r²SCAN+rVV10 run on NH4WCl4 (C2) finished: total magnetization = 0.00 μB per formula unit
DFT (r2SCAN) run on ZrMoC2 (P63/mmc) finished: total magnetization = 0.00 μB per formula unit
HSE03 run on YFeO3 (Pm-3m) (remark: another spin order may be lower) finished: total magnetization = 5.00 μB per formula unit
DFT (r2SCAN) run on Pa2Sn4O9 (No. 1) finished: total magnetization = 0.00 μB per formula unit
hybrid DFT (HSE06) run on MnPt2O6 (No. 162) (remark: other calculations of this phase find no net moment) finished: total magnetization = 3.00 μB per formula unit
hybrid DFT (HSE06) run on BaSr3Ti4O12 (No. 107) finished: total magnetization = 0.00 μB per formula unit
r²SCAN+U run on LiCuFeO4 (No. 74) finished: total magnetization = 0.00 μB per formula unit
r²SCAN+D3(BJ) run on WTi2S5Te (No. 156) finished: total magnetization = 0.11 μB per formula unit
DFT (r2SCAN) run on YbCoC2 (No. 38) finished: total magnetization = 0.9 μB per formula unit
r²SCAN+rVV10 run on Mn3PtNi4 (No. 65) (remark: another spin order may be lower) finished: total magnetization = 14.09 μB per formula unit
DFT-PBEsol run on MnCoAl2 (No. 123) finished: total magnetization = 1.53 μB per formula unit
DFT (r2SCAN) run on Mg4MnO5 (No. 87) finished: total magnetization = 0.00 μB per formula unit
r²SCAN+rVV10 run on ThSb (No. 225) finished: total magnetization = 0.00 μB per formula unit
DFT (r2SCAN) run on PbMg(TeO3)2 (P-3m1) finished: total magnetization = 0.00 μB per formula unit
r²SCAN+rVV10 run on Mn3Pd5Sn2 (No. 166) finished: total magnetization = 8.58 μB per formula unit
DFT (r2SCAN) run on BaGd2PdO5 (P4/mbm) (remark: other calculations of this phase find no net moment) finished: total magnetization = 14.00 μB per formula unit
DFT (r2SCAN) run on Mg6Pd5HfBr36 (No. 5) finished: total magnetization = 0.00 μB per formula unit
DFT-PBE run on Ba2GdBiO6 (No. 12) finished: total magnetization = 0.00 μB per formula unit
DFT (r2SCAN) run on Lu5Ir3 (No. 193) finished: total magnetization = 0.00 μB per formula unit
r²SCAN+rVV10 run on Cu2MnTe2 (No. 15) finished: total magnetization = 0.00 μB per formula unit
vdW-DF-C09 run on CrPd2Cu6 (No. 12) (remark: another spin order may be lower) finished: total magnetization = 3.42 μB per formula unit
DFT (r2SCAN) run on FePd (No. 194) (remark: another spin order may be lower) finished: total magnetization = 3.35 μB per formula unit
DFT (r2SCAN) run on AgAlS2 (No. 156) finished: total magnetization = 0.00 μB per formula unit
r²SCAN+rVV10 run on CsAgHfTe3 (No. 11) finished: total magnetization = 0.00 μB per formula unit
DFT (r2SCAN) run on TiCo (P4/mmm) (remark: another spin order may be lower) finished: total magnetization = 0.87 μB per formula unit
hybrid DFT (HSE06) run on Lu4SnGe2O12 (C2/m) finished: total magnetization = 0.00 μB per formula unit
DFT-PBE run on LiCuGe2Te3 (No. 160) finished: total magnetization = 0.00 μB per formula unit
DFT (r2SCAN) run on half-Heusler LiMgSb finished: total magnetization = 0.00 μB per formula unit
r²SCAN+rVV10 run on Nb2Pd2Be15 (No. 166) finished: total magnetization = 0.00 μB per formula unit
DFT (r2SCAN) run on KLiS (No. 129) finished: total magnetization = 0.00 μB per formula unit
r²SCAN+rVV10 run on ZnBr2 (No. 186) finished: total magnetization = 0.00 μB per formula unit
DFT (r2SCAN) run on AgSi2P3 (No. 44) finished: total magnetization = 0.00 μB per formula unit